Computed values

Calculations on As on Si's site in SrSi7P10 (P1) (site 1a at 0.42 0.3 0.74) with r2SCAN with HSE06 band edges yield an ε(+/0) − E_v of 1.16 eV and an E_c − ε(+/0) of 0.20 eV.

Calculations on interstitial O in CaCo2O4 (Pnma) (in the growth that favours it most) with r2SCAN with HSE06 band edges (remark: further charges may be stable) yield a midgap formation energy of 3.70 eV.

With r2SCAN+rVV10, we obtain for orthorhombic ZnAs(001) on top of tetragonal Zr₃GeO₈(101) an interface separation energy of 0.92 J/m^2, a shortest distance across the interface of 1.95 Å and a potential step due to the interface dipole of 1.01 eV.

Calculations on FeZnP₂O₇ (P-1, #2) (T = 300 K) with r2SCAN+U yield a lattice contribution to the thermal conductivity of 2.5 W m-1 K-1, a monoisotopic lattice thermal conductivity of 2.5 W m-1 K-1, a lattice thermal conductivity at a crystallite size of 100 nm of 2.1 W m-1 K-1, a phonon thermal diffusivity of 0.99 mm²/s, an isochoric heat capacity Cv of 2.48 MJ/(m³ K) and a heat-capacity-weighted anharmonic linewidth (% of frequency) of 3.1.

Calculations on Ga₄Cu₂Ba₃ (P-6m2, #187) with DFT (r2SCAN) yield an average Bader volume of Ba of 29.5 Å³, an average Bader volume of Cu of 23.7 Å³ and an average Bader volume of Ga of 27.7 Å³.

Calculations on In2Ga3P4Sb (R3m) (-1.6% biaxial strain in the (0001) plane) with PET-MAD-S 1.6 (machine-learned potential) (remark: without LO-TO splitting) yield a highest phonon wavenumber at q = 0 (without LO–TO splitting) of 381 cm⁻¹.

With DFT (r2SCAN), we obtain for La2Au4Ga3Sn (P-4m2) an orbital-resolved DOS at E_F for Sn 5p (eV⁻¹ per Sn atom) of 0.31.

Calculations on RbTmMo2O8 (C2/c) with DFT (r2SCAN) (remark: 4f levels left out) yield an E above hull of 0.0 meV atom⁻¹ and a theoretical density of 6.09 g/cm^3.

With DFT-PBEsol, we obtain for ordered Zn₁.₅Cd₀.₅AlPN₄ (P1, #1) a formation enthalpy of -0.67 eV atom⁻¹.

Calculations on C₁₆H₁₄O₂S (P-1, #2) with r2SCAN+rVV10 yield a calculated electronic band gap of 1.77 eV.

Calculations on CsCl-type rhodium aluminide (under biaxial strain of -3% in the (110) plane, other dimensions fixed) with hybrid DFT (HSE06) yield a lowest Γ-point phonon frequency excluding acoustic modes (imaginary reported as negative) of 300.6 cm⁻¹.

Calculations on In₂NiSb₃ (P2, #3) with r2SCAN+rVV10 yield a V/N of 28.7 Å3/atom.